DFT results

P-type conduction in Ag2SeF6 (C2/m, No. 12) was studied in r2SCAN+SOC, where its highest power factor over relaxation time (300 K) equals 6.6 ×10¹⁰ W/(m K² s), its highest power factor over relaxation time (600 K) equals 18 ×10¹⁰ W/(m K² s) and its highest power factor over relaxation time (900 K) equals 27 ×10¹⁰ W/(m K² s).